Calculated properties

## TaV5Mo2 in I4/mmm
DFT-r2SCAN results
states at the Fermi level per eV per atom of its element (Ta 5d): 0.64
states at the Fermi level per eV per atom of its element (V 3d): 1.06
states at the Fermi level per eV per atom of its element (Mo 4d): 0.50

## SrCoNi in Imma
DFT-r2SCAN results
states at the Fermi level per eV per atom of its element (Sr 4d): 0.30
states at the Fermi level per eV per atom of its element (Ni 3d): 0.29
states at the Fermi level per eV per atom of its element (Co 3d): 0.74

## Ca3IrC4 in C2/m
DFT-r2SCAN results
states at the Fermi level per eV per atom of its element (Ca 3d): 0.22
states at the Fermi level per eV per atom of its element (Ir 5d): 0.23
states at the Fermi level per eV per atom of its element (C 2p): 0.18

## Sc5Ni4Zn in P4/mmm
DFT-r2SCAN results
states at the Fermi level per eV per atom of its element (Sc 3d): 0.63
states at the Fermi level per eV per atom of its element (Ni 3d): 0.54
states at the Fermi level per eV per atom of its element (Zn 3d): 0.014

## Hf2NbIn in P4/mmm
DFT-r2SCAN results
states at the Fermi level per eV per atom of its element (Hf 5d): 0.77
states at the Fermi level per eV per atom of its element (Nb 4d): 1.12
states at the Fermi level per eV per atom of its element (In 5s): 0.015
states at the Fermi level per eV per atom of its element (In 5p): 0.41

## Na4Np3VS8 in R-3m
DFT-r2SCAN results
states at the Fermi level per eV per atom of its element (Np 6d): 0.076
states at the Fermi level per eV per atom of its element (Np 5f): 0.69
states at the Fermi level per eV per atom of its element (V 3d): 0.018
states at the Fermi level per eV per atom of its element (S 3p): 0.049

## SrLa4Te5 in C2/m
r2SCAN+rVV10 results
states at the Fermi level per eV per atom of its element (Sr 4d): 0.29
states at the Fermi level per eV per atom of its element (La 5d): 0.93
states at the Fermi level per eV per atom of its element (La 4f): 0.21
states at the Fermi level per eV per atom of its element (Te 5s): 0.003
states at the Fermi level per eV per atom of its element (Te 5p): 0.060

## alpha-molybdenum monoboride
DFT-r2SCAN results
states at the Fermi level per eV per atom of its element (Mo 4d): 0.52
states at the Fermi level per eV per atom of its element (B 2p): 0.077

## RuGe2 in C2/m
DFT-r2SCAN results
states at the Fermi level per eV per atom of its element (Ru 4d): 0.28
states at the Fermi level per eV per atom of its element (Ge 4s): 0.017
states at the Fermi level per eV per atom of its element (Ge 4p): 0.078

## Nb2NiSi2 in C2/m
DFT-r2SCAN results
states at the Fermi level per eV per atom of its element (Nb 4d): 0.29
states at the Fermi level per eV per atom of its element (Ni 3d): 0.14
states at the Fermi level per eV per atom of its element (Si 3p): 0.039

## Ho2Mo2C3 in C2/m
DFT-r2SCAN results
states at the Fermi level per eV per atom of its element (Ho 5d): 0.36
states at the Fermi level per eV per atom of its element (Mo 4d): 0.67
states at the Fermi level per eV per atom of its element (C 2p): 0.13

## Hf2RuSi2 in Immm
DFT-r2SCAN results
states at the Fermi level per eV per atom of its element (Hf 5d): 0.59
states at the Fermi level per eV per atom of its element (Ru 4d): 0.70
states at the Fermi level per eV per atom of its element (Si 3p): 0.11

## SrNi5Ge2 in Immm
DFT-r2SCAN results
states at the Fermi level per eV per atom of its element (Sr 4d): 0.41
states at the Fermi level per eV per atom of its element (Ni 3d): 0.59
states at the Fermi level per eV per atom of its element (Ge 4s): 0.029
states at the Fermi level per eV per atom of its element (Ge 4p): 0.45

## Ca3SbP in Pmma
r2SCAN+rVV10 results
states at the Fermi level per eV per atom of its element (Ca 3d): 0.017
states at the Fermi level per eV per atom of its element (Sb 5s): 0.001
states at the Fermi level per eV per atom of its element (Sb 5p): 0.029
states at the Fermi level per eV per atom of its element (P 3p): 0.011

## Sc6Pt2O in P2_1/c
DFT-r2SCAN results
states at the Fermi level per eV per atom of its element (Sc 3d): 0.35
states at the Fermi level per eV per atom of its element (Pt 5d): 0.075
states at the Fermi level per eV per atom of its element (O 2p): 0.012

## Sc2Ir3Si in R-3m
DFT-r2SCAN results
states at the Fermi level per eV per atom of its element (Sc 3d): 0.49
states at the Fermi level per eV per atom of its element (Ir 5d): 0.47
states at the Fermi level per eV per atom of its element (Si 3p): 0.29

## Mn3Si in I4/mmm
DFT-r2SCAN results
states at the Fermi level per eV per atom of its element (Mn 3d): 0.47
states at the Fermi level per eV per atom of its element (Si 3p): 0.070

## Hf4AuGeN2 in P-6m2
DFT-r2SCAN results
states at the Fermi level per eV per atom of its element (Hf 5d): 0.43
states at the Fermi level per eV per atom of its element (Au 5d): 0.10
states at the Fermi level per eV per atom of its element (Ge 4s): 0.036
states at the Fermi level per eV per atom of its element (Ge 4p): 0.35
states at the Fermi level per eV per atom of its element (N 2p): 0.077

## CaCu8Sn3 in P3m1
DFT-r2SCAN results
states at the Fermi level per eV per atom of its element (Ca 3d): 0.29
states at the Fermi level per eV per atom of its element (Cu 3d): 0.075
states at the Fermi level per eV per atom of its element (Sn 5s): 0.095
states at the Fermi level per eV per atom of its element (Sn 5p): 0.38

## LaScPt2Zn in I-4m2
DFT-r2SCAN results
states at the Fermi level per eV per atom of its element (La 5d): 0.96
states at the Fermi level per eV per atom of its element (La 4f): 0.12
states at the Fermi level per eV per atom of its element (Sc 3d): 1.08
states at the Fermi level per eV per atom of its element (Pt 5d): 0.17
states at the Fermi level per eV per atom of its element (Zn 3d): 0.008

## Ba4TiNb3O12 in Im-3m
r2SCAN+U results
states at the Fermi level per eV per atom of its element (Ba 5d): 0.042
states at the Fermi level per eV per atom of its element (Ti 3d): 0.82
states at the Fermi level per eV per atom of its element (Nb 4d): 1.11
states at the Fermi level per eV per atom of its element (O 2p): 0.051

## Tl6PuO12 in R-3
DFT-r2SCAN results
states at the Fermi level per eV per atom of its element (Tl 6s): 0.077
states at the Fermi level per eV per atom of its element (Tl 6p): 0.018
states at the Fermi level per eV per atom of its element (Pu 6d): 0.003
states at the Fermi level per eV per atom of its element (Pu 5f): 0.34
states at the Fermi level per eV per atom of its element (O 2p): 0.040

## SrFeF6 in R-3m
r2SCAN+U results
states at the Fermi level per eV per atom of its element (Sr 4d): 0.019
states at the Fermi level per eV per atom of its element (Fe 3d): 0.77
states at the Fermi level per eV per atom of its element (F 2p): 0.29

## Ti4NbNi5Sn5 in R3m
DFT-r2SCAN results
states at the Fermi level per eV per atom of its element (Ti 3d): 0.39
states at the Fermi level per eV per atom of its element (Nb 4d): 1.04
states at the Fermi level per eV per atom of its element (Ni 3d): 0.26
states at the Fermi level per eV per atom of its element (Sn 5s): 0.003
states at the Fermi level per eV per atom of its element (Sn 5p): 0.10